Simulation summary

Crystal, Space group, Theory, Result
Cs2La2CeS6, C2/m, r2SCAN+rVV10, mh at 16° to [100] 1.5 m₀; hole mass along the b-axis 1.7 m₀; hole effective mass mh* at 16° from the (001) normal 6.2 m₀
Ac1 Ce1 S4 Tl2, P2/m, r2SCAN+rVV10, hole mass along the b-axis 30 m₀
As1 Ca2 Mg1 P1, Cmc2₁, r2SCAN, hole effective mass along the a axis 1.1 m₀; hole mass along the b-axis 1.4 m₀; mh* (∥ c) 1.5 m₀
O4 Sn3 Sr1, P6̄2c, r2SCAN, ab-plane hole mass 1.7 m₀; mh* (∥ c) 0.90 m₀
Ca1 O6 Pt1 Y2, P2₁/c, r2SCAN, hole effective mass at 12° from the normal to the bc plane 1.4 m₀; hole mass along the b-axis 2.0 m₀; valence-band hole effective mass at an angle of 12° to c 2.1 m₀
Bi3 O2 Se3, I4/mmm, r2SCAN+rVV10, ab-plane hole mass 0.73 m₀
K1 O8 P2 Ta1, P3̄, r2SCAN, ab-plane hole mass 7.6 m₀; mh* (∥ c) 3.6 m₀
Sr11LaFe6Mo6O36, P1, r2SCAN+U, hole effective mass along the a axis 0.76 m₀
F3 O1 V1, P4₁, r2SCAN, ab-plane hole mass 10 m₀; mh* (∥ c) 5.0 m₀
Ag1 Cu4 O12 P3, C2/c, r2SCAN, hole effective mass mh* at 4° from the (001) normal 37 m₀
Mn2 O8 P2 Sr1, P1̄, r2SCAN+U, hole mass 5° off [101] 26 m₀
C₃₂H₄₀Cl₄N₂Pd, P1̄, r2SCAN+rVV10, hole mass 10° off [11̄1] 25 m₀
F8 Hg1 Sr1 Zn2, I4̄, r2SCAN, ab-plane hole mass 4.0 m₀; mh* (∥ c) 8.8 m₀
Ba1 O3, Aea2, r2SCAN, hole mass along the b-axis 2.2 m₀; hole effective mass along the a axis 2.9 m₀; mh* (∥ c) 3.3 m₀
As4 Br1 Fr1 O6, P6/mmm, r2SCAN+rVV10, ab-plane hole mass 0.80 m₀
CsRbSiO2S, C2/m, r2SCAN+rVV10, hole effective mass at 14° from the normal to the bc plane 9.2 m₀; valence-band hole effective mass at an angle of 14° to c 12 m₀; hole mass along the b-axis 25 m₀
Hg1 Mg1 P4 Sn2, I4̄, r2SCAN+rVV10, ab-plane hole mass 0.53 m₀; mh* (∥ c) 0.51 m₀
Al1 Ga1 P2, R3m, r2SCAN, ab-plane hole mass 0.45 m₀; mh* (∥ c) 0.70 m₀
CaFe2O4-type SrSc₂O₄, -, r2SCAN, hole effective mass along the a axis 2.1 m₀; mh* (∥ c) 2.1 m₀; hole mass along the b-axis 3.3 m₀
Li1 Ni1 Pa1 S3, P2₁/m, r2SCAN, hole effective mass at 3° from the normal to the bc plane 0.87 m₀; hole mass along the b-axis 2.6 m₀; valence-band hole effective mass at an angle of 3° to c 5.3 m₀
pyroxene LiGe₂VO₆, -, r2SCAN+U, mh* (∥ c) 11 m₀
Na1 Pd1 Se3 U1, Cmcm, r2SCAN, hole effective mass along the a axis 1.7 m₀; mh* (∥ c) 2.6 m₀
Fe1 Ni2 O12 P3 Sr1, Imma, r2SCAN+U, hole effective mass along the a axis 4.1 m₀; hole mass along the b-axis 8.7 m₀; mh* (∥ c) 14 m₀
Br2 Ca2 Hg1 O2, C2/m, r2SCAN, valence-band hole effective mass at an angle of 14° to c 0.88 m₀; hole effective mass at 14° from the normal to the bc plane 2.0 m₀; hole mass along the b-axis 2.2 m₀